DFT results

When Y₂₄Al₇WO₄₈ in P1, #1 is calculated with r2SCAN, the unit-cell volume (80 atoms) is 1052 Å³.
We ran HSE06 on ZrHfTiO in Immm, #71 and found that its volume of the unit cell (16 atoms) is 255.9 Å³.
When TaMoSb₂Cl₂ in P-6m2, #187 is calculated with PBE+D3(BJ), the unit-cell volume is 124.1 Å³ and the number of formula units Z is 1.
We ran PET-OMat-S (machine-learned potential) on HgGa₂Se₂ in R-3m, #166 (remark: doubtful: it relaxed to a cell whose proportions differ from the given one's by over 8%) and found that its cell volume V (hexagonal axes) is 464.3 Å³, its number of formula units Z is 3 and its volume per atom is 30.95 Å³.
We ran PBE on RuCoP3 in P-4c2 and found that its unit cell volume is 272.2 Å³, its number of atoms in the cell is 20 and its volume per atom is 13.61 Å³.
We ran PBEsol on TiMoGe₄ in F222, #22 and found that its unit cell volume is 364.7 Å³ and its number of formula units Z is 4.
We ran r2SCAN on Ga2AlB2Sb5 in R3m and found that its cell volume (hexagonal axes) is 737.1 Å³ and its number of atoms in the cell is 30.
We ran SevenNet-l3i5 (machine-learned potential) on KZn₂Ga₂ in P4/nmm, #129 and found that its conventional cell volume (10 atoms) is 226.0 Å³.